Task: estimate the r²SCAN+rVV10 result for Bi3Se4Br (C2/m).
Answer: isochoric heat capacity (50 K) 104.8 J/(mol K), isochoric heat capacity (100 K) 161.6 J/(mol K), isochoric heat capacity (200 K) 188.0 J/(mol K), isochoric heat capacity (298 K) 194.4 J/(mol K), isochoric heat capacity (600 K) 198.4 J/(mol K) and isochoric heat capacity (1000 K) 199.2 J/(mol K)

Task: estimate the r²SCAN+rVV10 result for the cesium samarium manganese selenide CsSmMnSe3 (Cmcm).
Answer: isochoric heat capacity (50 K) 68.4 J/(mol K), isochoric heat capacity (100 K) 114.0 J/(mol K), isochoric heat capacity (200 K) 138.6 J/(mol K), isochoric heat capacity (298 K) 144.6 J/(mol K), isochoric heat capacity (600 K) 148.2 J/(mol K) and isochoric heat capacity (1000 K) 149.4 J/(mol K)

Task: estimate the r2SCAN result for RbBiO2 (C2/c).
Answer: isochoric heat capacity (50 K) 34.4 J/(mol K), isochoric heat capacity (100 K) 56.0 J/(mol K), isochoric heat capacity (200 K) 78.0 J/(mol K), isochoric heat capacity (298 K) 87.6 J/(mol K), isochoric heat capacity (600 K) 96.4 J/(mol K) and isochoric heat capacity (1000 K) 98.4 J/(mol K)

Q: What does r²SCAN+U give for the zinc nickel oxide ZnNi4O5 (C2/m)?
A: The isochoric heat capacity (50 K) is 18 J/(mol K), the isochoric heat capacity (100 K) is 77 J/(mol K), the isochoric heat capacity (200 K) is 165 J/(mol K), the isochoric heat capacity (298 K) is 204 J/(mol K), the isochoric heat capacity (600 K) is 236 J/(mol K) and the isochoric heat capacity (1000 K) is 245 J/(mol K).

Task: estimate the r2SCAN result for intermetallic Pt3In7 (Im-3m).
Answer: isochoric heat capacity (50 K) 126 J/(mol K), isochoric heat capacity (100 K) 203 J/(mol K), isochoric heat capacity (200 K) 236 J/(mol K), isochoric heat capacity (298 K) 243 J/(mol K), isochoric heat capacity (600 K) 248 J/(mol K) and isochoric heat capacity (1000 K) 249 J/(mol K)

Q: What does r²SCAN+rVV10 give for the thallium mercury palladium chloride Tl2Hg2PdCl8 (C2/m)?
A: The isochoric heat capacity (50 K) is 166 J/(mol K), the isochoric heat capacity (100 K) is 239 J/(mol K), the isochoric heat capacity (200 K) is 292 J/(mol K), the isochoric heat capacity (298 K) is 308 J/(mol K), the isochoric heat capacity (600 K) is 320 J/(mol K) and the isochoric heat capacity (1000 K) is 322 J/(mol K).

Task: estimate the r²SCAN+rVV10 result for RbPSeS2 (Immm).
Answer: isochoric heat capacity (50 K) 48.0 J/(mol K), isochoric heat capacity (100 K) 76.5 J/(mol K), isochoric heat capacity (200 K) 100.5 J/(mol K), isochoric heat capacity (298 K) 110.5 J/(mol K), isochoric heat capacity (600 K) 120.5 J/(mol K) and isochoric heat capacity (1000 K) 123.0 J/(mol K)

Q: What does r2SCAN give for Cs2SnGe3O9 (P63/m)?
A: The isochoric heat capacity (50 K) is 76 J/(mol K), the isochoric heat capacity (100 K) is 150 J/(mol K), the isochoric heat capacity (200 K) is 237 J/(mol K), the isochoric heat capacity (298 K) is 285 J/(mol K), the isochoric heat capacity (600 K) is 344 J/(mol K) and the isochoric heat capacity (1000 K) is 362 J/(mol K).

Q: What does r²SCAN+U+rVV10 give for the radium manganese chloride Ra2MnCl6 (P2_1/c)?
A: The isochoric heat capacity (50 K) is 90.9 J/(mol K), the isochoric heat capacity (100 K) is 163.8 J/(mol K), the isochoric heat capacity (200 K) is 205.2 J/(mol K), the isochoric heat capacity (298 K) is 216.0 J/(mol K), the isochoric heat capacity (600 K) is 222.3 J/(mol K) and the isochoric heat capacity (1000 K) is 224.1 J/(mol K).

Q: What does r2SCAN give for Sm3BO3S3 (P-1)?
A: The isochoric heat capacity (50 K) is 46 J/(mol K), the isochoric heat capacity (100 K) is 109 J/(mol K), the isochoric heat capacity (200 K) is 171 J/(mol K), the isochoric heat capacity (298 K) is 198 J/(mol K), the isochoric heat capacity (600 K) is 229 J/(mol K) and the isochoric heat capacity (1000 K) is 241 J/(mol K).

Task: estimate the r2SCAN result for the barium niobium oxide BaNb7O9 (P4/mmm).
Answer: isochoric heat capacity (50 K) 44 J/(mol K), isochoric heat capacity (100 K) 143 J/(mol K), isochoric heat capacity (200 K) 275 J/(mol K), isochoric heat capacity (298 K) 340 J/(mol K), isochoric heat capacity (600 K) 400 J/(mol K) and isochoric heat capacity (1000 K) 415 J/(mol K)

Q: What does r2SCAN give for SrSbAsO6 (P312)?
A: The isochoric heat capacity (50 K) is 25.2 J/(mol K), the isochoric heat capacity (100 K) is 63.0 J/(mol K), the isochoric heat capacity (200 K) is 123.3 J/(mol K), the isochoric heat capacity (298 K) is 162.0 J/(mol K), the isochoric heat capacity (600 K) is 204.3 J/(mol K) and the isochoric heat capacity (1000 K) is 216.9 J/(mol K).